DFT results

[DFT-HSE06] KAg(CN)2 (P-31c): ΔE_f = -0.01 eV/atom [experiment: formation enthalpy = -16.3 kJ/mol (298.15 K)]
[r2SCAN+rVV10] A15 Ta3Ge (Pm-3n): ΔE_f = -0.21 eV/atom